## Cd$_4$HgZnSe$_3$Te$_3$ (space group Cm)
DFT-PBEsol results
mixing energy relative to Cd$_5$ZnSe$_3$Te$_3$ and Hg$_5$ZnSe$_3$Te$_3$ in the Cm structure: 5.428 meV atom⁻¹